MnCo$_{2}$Al$_{3}$ (space group I4/mmm, no. 139) / r2SCAN+SOC (remark: doubtful: the run may have ended in a false, metastable or unconverged electronic or spin state; another spin order may be lower) / magnetic moment per formula unit: 4.03 μB
Fe$_{3}$(BO$_{3}$)$_{2}$ (space group Pnnm, no. 58) / r²SCAN / magnetic moment: 0.00 μB/formula unit
Heusler TiCo2Al (space group Fm-3m) / rVV10 / net magnetisation per formula unit: 1.00 μ_B
SrCaNiF$_{6}$ (space group Aea2, no. 41) / PBE+U (remark: another spin order may be lower) / magnetic moment per formula unit: 2.00 μB
cubic monostrontium ruthenate / GGA-PBE / magnetic moment: 1.70 μB per formula unit
benitoite-type BaTiGe$_{3}$O$_{9}$ / r²SCAN / M$_{tot}$: 0.00 μB per formula unit
cobalt monoboride (CoB) (space group Cmcm, no. 63) / GGA-PBE / magnetic moment per formula unit: 0.00 μB
silver copper selenide (AgCuSe) (space group P2$_{1}$2$_{1}$2$_{1}$, no. 19) / r²SCAN / net magnetic moment: 0.00 μB per formula unit
PbTaSe$_{2}$ (space group P-6m2, no. 187) / HSEsol / total spin moment: 0.19 μB/formula unit
SrEu$_{3}$O$_{4}$ (space group Pm-3m, no. 221) / GGA-PBEsol / magnetic moment: 20.88 μB per formula unit
SrLa2Pd3S4 (space group I-42d) / r²SCAN / net magnetic moment: 0.00 μB/formula unit
Sc$_{2}$Co (space group I4/mcm, no. 140) / revPBE+D3 / total spin moment: 0.00 μB per formula unit